First-principles data

Compound & Symmetry & Functional & Result \\
\hline
Ta3C2S2 & R-3m & r²SCAN & square root of the Fermi-surface average of v_F² 3.15 10⁵ m/s; plasma frequency ω$_{p}$ along a 3.33 eV; ω$_{p}$,b 3.33 eV; plasma frequency for light polarized along c 2.26 eV; average in-plane plasma frequency (r2SCAN) 3.33 eV \\
Nb$_{3}$AlC$_{2}$ & P6$_{3}$/mmc & r²SCAN & square root of the Fermi-surface average of v_F² 3.44 10⁵ m/s; plasma frequency ω$_{p}$ along a 2.62 eV; ω$_{p}$,b 2.62 eV; plasma frequency for light polarized along c 1.87 eV \\